compound & space group & method & result \\
\hline
cubic BiK$_{3}$S$_{3}$ & P2$_{1}$3 & r2SCAN+rVV10 shifted to the HSE06 gap & refractive index at long wavelengths 2.12; electronic permittivity 4.49; refractive index at 589 nm 2.25; Abbe number 10; onset of direct absorption at 1 per μm 3.42 eV; computed onset above band gap 0.00 eV \\
Na3B3O4(OH)4 & Cc & r2SCAN shifted to the HSE06 gap & refractive index at long wavelengths 1.51; electronic permittivity 2.28; refractive index at 589 nm 1.52; birefringence at long wavelengths 0.033; birefringence at 589 nm 0.034; Abbe number 79 \\
cubic MnTl$_{6}$Br$_{8}$ & Fm$\bar{3}$m & r2SCAN+U+rVV10 shifted to the HSE06 gap & refractive index at long wavelengths 2.08; electronic permittivity 4.33; refractive index at 589 nm 2.18; Abbe number 14; onset of direct absorption at 1 per μm 3.11 eV; computed onset above band gap 0.14 eV \\
rhombohedral Al$_{2}$RaSb$_{2}$O$_{7}$ & R32 & r2SCAN shifted to the HSE06 gap & refractive index at long wavelengths 1.81; electronic permittivity 3.27; refractive index at 589 nm 1.85; birefringence at long wavelengths 0.077; birefringence at 589 nm 0.092; Abbe number 27 \\
monoclinic Ba$_{3}$Si$_{2}$As$_{4}$ & C2/c & r2SCAN+rVV10 shifted to the HSE06 gap & refractive index at long wavelengths 3.39; electronic permittivity 11.5; refractive index at 589 nm 3.89; birefringence at long wavelengths 0.335; birefringence at 589 nm 0.814; onset of direct absorption at 1 per μm 0.96 eV \\
trigonal KRbTeF$_{6}$ & P3 & r2SCAN shifted to the HSE06 gap & refractive index at long wavelengths 1.57; electronic permittivity 2.45; refractive index at 589 nm 1.58; birefringence at long wavelengths 0.072; birefringence at 589 nm 0.078; Abbe number 44 \\
GaMo4Te4S4 & F-43m & r2SCAN shifted to the HSE06 gap & refractive index at long wavelengths 3.40; electronic permittivity 11.5; refractive index at 589 nm 3.85; onset of direct absorption at 1 per μm 1.07 eV; computed onset above band gap 0.22 eV; onset of direct absorption at 10 per μm 2.40 eV \\
triclinic Zr$_{9}$LaO$_{20}$ & P1 & r2SCAN shifted to the HSE06 gap & refractive index at long wavelengths 2.18; electronic permittivity 4.74; refractive index at 589 nm 2.28; birefringence at long wavelengths 0.170; birefringence at 589 nm 0.290; onset of direct absorption at 1 per μm 2.36 eV \\
hexagonal LaTeF & P6$_{3}$/mmc & r2SCAN shifted to the HSE06 gap & refractive index at long wavelengths 2.62; electronic permittivity 6.87; refractive index at 589 nm 2.91; birefringence at long wavelengths 0.173; birefringence at 589 nm 0.282; onset of direct absorption at 1 per μm 1.73 eV \\
C7H7N13O7 & P-1 & r2SCAN+rVV10 shifted to the HSE06 gap & refractive index at long wavelengths 1.87; electronic permittivity 3.50; refractive index at 589 nm 1.95; birefringence at long wavelengths 0.613; birefringence at 589 nm 0.722; Abbe number 14 \\
tetragonal La$_{2}$BaS$_{4}$ & I$\bar{4}$2d & r2SCAN+rVV10 shifted to the HSE06 gap & refractive index at long wavelengths 2.52; electronic permittivity 6.37; refractive index at 589 nm 2.68; birefringence at long wavelengths 0.005; birefringence at 589 nm 0.012; Abbe number 12 \\
half-Heusler BiNiSc & - & r2SCAN shifted to the HSE06 gap with spin–orbit coupling & refractive index at long wavelengths 4.33; electronic permittivity 18.8; refractive index at 589 nm 4.77; onset of direct absorption at 1 per μm 1.03 eV; computed onset above band gap 0.82 eV; onset of direct absorption at 10 per μm 1.29 eV \\
Tl3HgZn2F9 & P-3m1 & r2SCAN shifted to the HSE06 gap & refractive index at long wavelengths 1.84; electronic permittivity 3.37; refractive index at 589 nm 1.88; birefringence at long wavelengths 0.002; birefringence at 589 nm 0.003; Abbe number 29 \\
triclinic C$_{5}$H$_{9}$N$_{2}$NaO$_{6}$ & P$\bar{1}$ & r2SCAN+rVV10 shifted to the HSE06 gap & refractive index at long wavelengths 1.78; electronic permittivity 3.15; refractive index at 589 nm 1.90; birefringence at long wavelengths 0.628; birefringence at 589 nm 0.875; onset of direct absorption at 1 per μm 3.16 eV \\
orthorhombic ZnSr$_{2}$Sb$_{2}$ & Ibam & r2SCAN+rVV10 shifted to the HSE06 gap & refractive index at long wavelengths 3.19; electronic permittivity 10.2; refractive index at 589 nm 4.09; birefringence at long wavelengths 0.189; birefringence at 589 nm 0.521; onset of direct absorption at 1 per μm 1.14 eV \\
Ag2SbO4 & P4122 & r2SCAN shifted to the HSE06 gap & refractive index at long wavelengths 2.50; electronic permittivity 6.25; refractive index at 589 nm 2.98; birefringence at long wavelengths 0.339; birefringence at 589 nm 2.019; onset of direct absorption at 1 per μm 1.36 eV \\
hexagonal Ba$_{4}$OF$_{6}$ & P6$_{3}$mc & r2SCAN shifted to the HSE06 gap & refractive index at long wavelengths 1.60; electronic permittivity 2.55; refractive index at 589 nm 1.61; birefringence at long wavelengths 0.003; birefringence at 589 nm 0.004; Abbe number 59 \\
Aurivillius NbBi$_{2}$O$_{5}$F & Pca2$_{1}$ & r2SCAN shifted to the HSE06 gap & refractive index at long wavelengths 2.27; electronic permittivity 5.17; refractive index at 589 nm 2.35; birefringence at long wavelengths 0.127; birefringence at 589 nm 0.144; Abbe number 24 \\
tetragonal TaCoBa$_{2}$O$_{6}$ & I4/mmm & r2SCAN+U shifted to the HSE06 gap & refractive index at long wavelengths 2.25; electronic permittivity 5.07; refractive index at 589 nm 2.40; birefringence at long wavelengths 0.186; birefringence at 589 nm 0.320; onset of direct absorption at 1 per μm 2.66 eV \\
hexagonal Zn$_{3}$YP$_{3}$ & P6$_{3}$/mmc & r2SCAN shifted to the HSE06 gap & refractive index at long wavelengths 3.29; electronic permittivity 10.8; refractive index at 589 nm 4.03; birefringence at long wavelengths 0.057; birefringence at 589 nm 0.084; onset of direct absorption at 1 per μm 2.07 eV \\
CuH10As4O16 & P-1 & r2SCAN+rVV10 shifted to the HSE06 gap & refractive index at long wavelengths 1.62; electronic permittivity 2.63; refractive index at 589 nm 1.64; birefringence at long wavelengths 0.063; birefringence at 589 nm 0.067; Abbe number 65 \\
MoSbO5 & P21/c & r2SCAN+U shifted to the HSE06 gap & refractive index at long wavelengths 2.28; electronic permittivity 5.19; refractive index at 589 nm 2.44; birefringence at long wavelengths 0.137; birefringence at 589 nm 0.202; onset of direct absorption at 1 per μm 2.45 eV \\
orthorhombic AlInBa$_{2}$Se$_{5}$ & Cmc2$_{1}$ & r2SCAN+rVV10 shifted to the HSE06 gap & refractive index at long wavelengths 2.47; electronic permittivity 6.08; refractive index at 589 nm 2.70; birefringence at long wavelengths 0.072; birefringence at 589 nm 0.073; onset of direct absorption at 1 per μm 2.21 eV \\
trigonal Ce$_{2}$PbCl$_{2}$ & P$\bar{3}$m1 & r2SCAN+rVV10 shifted to the HSE06 gap & refractive index at long wavelengths 3.54; electronic permittivity 12.5; refractive index at 589 nm 2.56; birefringence at long wavelengths 0.374; birefringence at 589 nm 1.286; onset of direct absorption at 1 per μm 0.90 eV \\